FeOF (#62), at a temperature of 300 K
functional: r2SCAN+U
median free path (heat carriers): 19 nm
median speed (heat carriers): 3.1 km/s
median lifetime (heat carriers): 6.1 ps

In3GeO6 (#36), at a temperature of 300 K
functional: r²SCAN
median free path (heat carriers): 30 nm
median speed (heat carriers): 2.5 km/s
median lifetime (heat carriers): 9.9 ps

SrLaAsTe (R3m), at 300 K
functional: r2SCAN+rVV10
median free path (heat carriers): 32 nm
median speed (heat carriers): 1.8 km/s
median lifetime (heat carriers): 17 ps

B3 BeSe, at a temperature of 600 K
functional: r²SCAN
median free path (heat carriers): 66 nm
median speed (heat carriers): 3.1 km/s
median lifetime (heat carriers): 20 ps

Cr4GeSe8 (#216), at a temperature of 300 K
functional: r²SCAN
median free path (heat carriers): 130 nm
median speed (heat carriers): 2.1 km/s
median lifetime (heat carriers): 50 ps

LaYO2Te (#107), at a temperature of 600 K
functional: r²SCAN
median free path (heat carriers): 3.6 nm
median speed (heat carriers): 2.5 km/s
median lifetime (heat carriers): 2.0 ps

cesium barium bromide (CsBa2Br5) (#14), at a temperature of 300 K
functional: r2SCAN+rVV10
median free path (heat carriers): 12 nm
median speed (heat carriers): 1.4 km/s
median lifetime (heat carriers): 7.9 ps

sodalite-type Li4Be3(PO4)3Cl, at a temperature of 600 K
functional: r²SCAN
median free path (heat carriers): 52 nm
median speed (heat carriers): 3.9 km/s
median lifetime (heat carriers): 13 ps

intermetallic NbV2Al (#225), at a temperature of 600 K
functional: r²SCAN
median free path (heat carriers): 29 nm
median speed (heat carriers): 3.0 km/s
median lifetime (heat carriers): 9.6 ps

magnesium nickel oxide (Mg2NiO3) (#12), at a temperature of 600 K
functional: r2SCAN+U
median free path (heat carriers): 33 nm
median speed (heat carriers): 4.9 km/s
median lifetime (heat carriers): 5.5 ps

lanthanum yttrium oxide (LaY3O6) (#206), at a temperature of 600 K
functional: r²SCAN
median free path (heat carriers): 39 nm
median speed (heat carriers): 2.9 km/s
median lifetime (heat carriers): 11 ps

BaHfGe2O7 (#5), at a temperature of 300 K
functional: r²SCAN
median free path (heat carriers): 22 nm
median speed (heat carriers): 2.8 km/s
median lifetime (heat carriers): 6.8 ps

CsSb2S4 (#2), at a temperature of 300 K
functional: r2SCAN+rVV10
median free path (heat carriers): 19 nm
median speed (heat carriers): 1.7 km/s
median lifetime (heat carriers): 10 ps

Ba2GaBiO (P21/m), at 300 K
functional: r2SCAN+rVV10
median free path (heat carriers): 33 nm
median speed (heat carriers): 1.7 km/s
median lifetime (heat carriers): 17 ps

Ca2InOsO6 (P21/c), at 300 K
functional: r²SCAN
median free path (heat carriers): 35 nm
median speed (heat carriers): 3.1 km/s
median lifetime (heat carriers): 9.7 ps

intermetallic TaMnCoAl (#216), at a temperature of 600 K
functional: r²SCAN
median free path (heat carriers): 60 nm
median speed (heat carriers): 3.5 km/s
median lifetime (heat carriers): 15 ps

CuCo3(PO4)4 (#6), at a temperature of 600 K
functional: r2SCAN+U
median free path (heat carriers): 7.5 nm
median speed (heat carriers): 3.1 km/s
median lifetime (heat carriers): 2.0 ps

lithium beryllium fluoride (Li2BeF4) (#148), at a temperature of 300 K
functional: r²SCAN
median free path (heat carriers): 26 nm
median speed (heat carriers): 2.7 km/s
median lifetime (heat carriers): 8.4 ps

intermetallic EuMg2Bi2 (#164), at a temperature of 300 K
functional: r2SCAN+rVV10
median free path (heat carriers): 33 nm
median speed (heat carriers): 1.4 km/s
median lifetime (heat carriers): 26 ps

YAlSe3 (Cmc21), at 300 K
functional: r2SCAN+rVV10
median free path (heat carriers): 53 nm
median speed (heat carriers): 2.0 km/s
median lifetime (heat carriers): 24 ps

ZrTi2O6 (Cm), at 300 K
functional: r²SCAN
median free path (heat carriers): 4.3 nm
median speed (heat carriers): 3.5 km/s
median lifetime (heat carriers): 1.3 ps

CaHI (#129), at a temperature of 300 K
functional: r2SCAN+rVV10
median free path (heat carriers): 37 nm
median speed (heat carriers): 2.1 km/s
median lifetime (heat carriers): 16 ps

bismuth indium oxide (BiInO4) (#13), at a temperature of 600 K
functional: r²SCAN
median free path (heat carriers): 25 nm
median speed (heat carriers): 2.4 km/s
median lifetime (heat carriers): 8.9 ps

Y3NS3 (#62), at a temperature of 300 K
functional: r²SCAN
median free path (heat carriers): 21 nm
median speed (heat carriers): 2.5 km/s
median lifetime (heat carriers): 7.5 ps

ordered Mg0.75Hg0.25O (#65), at a temperature of 300 K
functional: r²SCAN
median free path (heat carriers): 3.5 nm
median speed (heat carriers): 2.9 km/s
median lifetime (heat carriers): 2.0 ps

cesium sodium scandium phosphide (Cs2NaScP2) (#72), at a temperature of 600 K
functional: r2SCAN+rVV10
median free path (heat carriers): 7.3 nm
median speed (heat carriers): 1.8 km/s
median lifetime (heat carriers): 5.0 ps

strontium lanthanum rhodium oxide (Sr3LaRhO6) (#167), at a temperature of 300 K
functional: r²SCAN
median free path (heat carriers): 20 nm
median speed (heat carriers): 2.7 km/s
median lifetime (heat carriers): 6.7 ps

gold fluoride (Au3F8) (#14), at a temperature of 300 K
functional: r2SCAN+rVV10
median free path (heat carriers): 14 nm
median speed (heat carriers): 1.3 km/s
median lifetime (heat carriers): 8.9 ps

Ca2RuSbO6 (#14), at a temperature of 600 K
functional: r²SCAN
median free path (heat carriers): 16 nm
median speed (heat carriers): 3.5 km/s
median lifetime (heat carriers): 3.6 ps

BaAl4O7 (Pnma), at 300 K
functional: r²SCAN
median free path (heat carriers): 2.3 nm
median speed (heat carriers): 2.0 km/s
median lifetime (heat carriers): 1.3 ps

Hf3O3N2 (#8), at a temperature of 300 K
functional: r²SCAN
median free path (heat carriers): 120 nm
median speed (heat carriers): 2.8 km/s
median lifetime (heat carriers): 34 ps

RbPSe2S (#71), at a temperature of 300 K
functional: r2SCAN+rVV10
median free path (heat carriers): 3.5 nm
median speed (heat carriers): 1.5 km/s
median lifetime (heat carriers): 2.6 ps